Calculated properties

compound	symmetry	functional	remark	result
amorphous K2O-doped SiO2 (17.6 mol% K2O)	-	r²SCAN+rVV10	a learned potential made the glass	density ρ 2.267 g/cm^3; Young's modulus E 41.096 GPa; mean coordination of the cations 4.825; mean bond length ⟨d⟩ 2.169 Å; ΔE_f -2.845 eV per atom
PtIr	I41/amd	r2SCAN	-	mean atomic volume 14.8 Å3/atom